{"formula": "Sn₃Ir₃Hf₂Lu", "sg": "Imm2, orthorhombic", "xc": "DFT (r2SCAN)", "total magnetization [μB per formula unit]": 0.00}
{"formula": "Al₃FeMn₂", "sg": "P4/mmm, tetragonal", "xc": "DFT (LDA)", "net moment [μB/formula unit]": 4.27}
{"formula": "Ni₃Fe₄", "sg": "Immm, orthorhombic", "xc": "DFT-PBEsol", "remark": "another spin order may be lower", "magnetic moment per formula unit [μB]": 12.0}
{"formula": "MoTi₅N₆", "sg": "P4/mmm, tetragonal", "xc": "DFT (r2SCAN)", "magnetic moment per formula unit [μB]": 0.00}
{"formula": "Ni7Sn", "sg": "P-6m2", "xc": "PBEsol+SOC", "total magnetization [μB per formula unit]": 2.25}
{"formula": "calcium diiodide", "sg": "P-3m1, trigonal", "xc": "vdW-DF3-opt2", "total spin moment [μB/formula unit]": 0.00}
{"formula": "iridium monosilicide", "sg": "Cmcm, orthorhombic", "xc": "DFT-PBE", "net magnetic moment [μB per formula unit]": 0.00}
{"formula": "Ag₄K₂S₃", "sg": "C2/m, monoclinic", "xc": "DFT (r2SCAN)", "total spin moment [μB per formula unit]": 0.00}
{"formula": "GeSbI", "sg": "P3m1, trigonal", "xc": "r2SCAN+D4", "magnetic moment [μB/formula unit]": 0.00}
{"formula": "Cr₅Te₄", "sg": "I4/m, tetragonal", "xc": "DFT (r2SCAN)", "remark": "doubtful; another spin order may be lower", "total spin moment [μB/formula unit]": 2.04}
{"formula": "NiCu₂O₄", "sg": "C2/c, monoclinic", "xc": "r2SCAN+U", "magnetic moment [μB/formula unit]": 0.00}
{"formula": "Nb₂Cd₂O₆F", "sg": "Fd-3m, cubic", "xc": "DFT (r2SCAN)", "total magnetic moment per formula unit [μB]": 0.00}
{"formula": "Mn₂NdSi₂", "sg": "I4/mmm, tetragonal", "xc": "DFT-PBEsol", "remark": "other calculations of this phase find no net moment", "magnetic moment [μB per formula unit]": 6.53}
{"formula": "AlBa₂Ge", "sg": "Pmmn, orthorhombic", "xc": "r2SCAN+rVV10", "net moment per formula unit [μB]": 0.78}
{"formula": "RuCo₄Mn", "sg": "Amm2, orthorhombic", "xc": "DFT (r2SCAN)", "remark": "another spin order may be lower", "total magnetic moment [μB per formula unit]": 8.88}
{"formula": "MoSe2", "sg": "Pa-3", "xc": "revTPSS", "remark": "another spin order may be lower", "total spin moment [μB per formula unit]": 2.01}